Simulation summary

At the r2SCAN+rVV10 level, Zn2InAsSe2 (P3m1, trigonal) shows a hot-electron cooling rate −dE/dt from polar LO-phonon emission of 0.382 eV/ps, a mean time between polar phonon emissions by a hot electron of 50.3 fs, a hot-electron effective mass of 0.109 mₑ, an energy relaxation rate of a hot hole from polar optical phonon (POP) scattering of 0.915 eV/ps, a polar LO-phonon emission time τem of hot holes of 21.2 fs and a hot-hole mass of 0.727 mₑ.
At the r²SCAN level, NaNbS2 (P63/mmc) shows a hot-electron cooling rate −dE/dt from polar LO-phonon emission of 0.401 eV/ps, a mean time between polar phonon emissions by a hot electron of 50.6 fs, a hot-electron effective mass of 0.673 mₑ, an energy relaxation rate of a hot hole from polar optical phonon (POP) scattering of 0.415 eV/ps, a polar LO-phonon emission time τem of hot holes of 49.4 fs and a hot-hole mass of 0.693 mₑ.
According to r2SCAN+rVV10, Na2CdSe2 (Ibam, orthorhombic) has a hot-electron cooling rate −dE/dt from polar LO-phonon emission of 1.367 eV/ps, a mean time between polar phonon emissions by a hot electron of 8.8 fs, a hot-electron effective mass of 0.233 mₑ and an inverse effective permittivity 1/ε(∞) − 1/ε(0) for cooling by polar phonon emission of 0.1439.